Simulation summary

Li2CdSnS4 (Pmn21)
functional: r2SCAN
largest squared electromechanical coupling factor for thickness-shear vibration: 4.6 %
maximum e_31,f: 0.34 C/m²
largest piezoelectric energy harvesting (PEH) figure of merit: 1.6 GPa

SrMgO₂ (P3₁21)
functional: vdW-DF3-opt1
Θ_D (elastic): 425.2 K

UFeGeN (P4/nmm)
functional: r2SCAN
ΔH_f: -0.83 eV per atom

Ti3Nb4Mo2 (C2/m)
functional: r2SCAN
average volume of titanium atoms by Bader partitioning: 11.6 Å3
average volume of niobium atoms by Bader partitioning: 19.5 Å3
average volume of molybdenum atoms by Bader partitioning: 20.3 Å3